Simulation summary

With HISS+SOC, we obtain for Mg4SnSb (space group P4/mmm) a cell volume (6 atoms) of 157.0 Å³.

Calculations on chalcopyrite MgSiP$_2$ with HSE12 yield a unit cell volume (Z = 4) of 329.9 Å³.

With DFT (PBEsol), we obtain for B2PSb (space group Pmc21) a unit cell volume of 115.2 Å³, a number of atoms in the cell of 8 and a volume per atom of 14.40 Å³.

With PET-OMAD-S (machine-learned potential), we obtain for Zr3TiN4 (space group I4/mmm) a unit cell volume of 359.8 Å³ and a number of formula units Z of 4.

With DFT (r2SCAN), we obtain for wurtzite MgSe (space group P63mc) a unit cell volume (4 atoms) of 105.2 Å³.

Calculations on MgHg2Te3 (space group I-4m2) with DFT (PBEsol) yield a unit cell volume (Z = 2) of 409.2 Å³.

With PBE+U, we obtain for Mo2CoLiO8 (space group C2/c, monoclinic) a unit-cell volume of 530.9 Å³ and a number of atoms in the cell of 48.

With DFT (r2SCAN), we obtain for InCo$_3$Y$_3$ (space group Cmcm, #63) a cell volume of 570.4 Å³, a number of atoms in the cell of 28 and a volume per atom of 20.37 Å³.

With vdW-DF3-opt1, we obtain for NiPdSn (space group I4/mmm) a cell volume V of 191.3 Å³ and a number of atoms in the cell of 12.

With vdW-DF-cx, we obtain for HfTiN2 (space group C2/m) a volume of the unit cell of 169.3 Å³, a number of formula units Z of 4 and a volume per atom of 10.58 Å³.

With SevenNet-l3i5+D3(BJ) (machine-learned potential), we obtain for SiSe$_2$ (space group I$\bar{4}$2d, #122) a unit cell volume of 300.1 Å³, a number of formula units Z of 4 and a volume per atom of 25.01 Å³.

With hybrid DFT (HSE06), we obtain for Sc$_2$ZnO (space group R$\bar{3}$m, #166) a unit cell volume (hexagonal axes, 12 atoms) of 184.5 Å³.